First-principles data

DFT-r2SCAN gives LaPdGe (space group Pmmn) a conventional cell volume (24 atoms) of 526.6 Å³.